{"compound": "RhGdH3", "space_group": "Pm-3m, No. 221", "method": "r²SCAN", "largest atomic moment [μB]": 7.08, "magnetisation [T]": 1.76, "size of the spin polarisation at Fermi level [%]": 38, "lead of parallel spins over the best other order [meV per magnetic atom]": 71}
{"compound": "CuRbBr3", "space_group": "Pbcn, No. 60", "method": "r²SCAN+rVV10", "largest atomic moment [μB]": 0.49, "magnetisation [T]": 0.00, "lead of parallel spins over the best other order [meV per magnetic atom]": -10}
{"compound": "MnRb3H5", "space_group": "I4/mcm, No. 140", "method": "r²SCAN+rVV10", "largest atomic moment [μB]": 3.42, "magnetisation [T]": 0.00, "lead of parallel spins over the best other order [meV per magnetic atom]": -14}
{"compound": "Ni5Ta6B4", "space_group": "Immm, No. 71", "method": "PBE", "largest atomic moment [μB]": 0.24, "magnetisation [T]": 0.03, "size of the spin polarisation at Fermi level [%]": 2, "lead of parallel spins over the best other order [meV per magnetic atom]": 0.0}
{"compound": "SnCoLi2", "space_group": "F-43m, No. 216", "method": "PBE", "largest atomic moment [μB]": 0.76, "magnetisation [T]": 0.00, "size of the spin polarisation at Fermi level [%]": 0.0, "lead of parallel spins over the best other order [meV per magnetic atom]": -5}
{"compound": "V3Sn", "space_group": "Cmcm", "method": "r²SCAN", "largest atomic moment [μB]": 0.95, "magnetisation [T]": 0.00, "size of the spin polarisation at Fermi level [%]": 0.0, "lead of parallel spins over the best other order [meV per magnetic atom]": -100}
{"compound": "Ir3MnC", "space_group": "R3m, No. 160", "method": "PBE", "largest atomic moment [μB]": 2.68, "magnetisation [T]": 0.00, "size of the spin polarisation at Fermi level [%]": 0.0, "lead of parallel spins over the best other order [meV per magnetic atom]": -254}
{"compound": "Li4MnO2F3", "space_group": "C2/m", "method": "r²SCAN", "largest atomic moment [μB]": 3.19, "magnetisation [T]": 0.00, "lead of parallel spins over the best other order [meV per magnetic atom]": -97}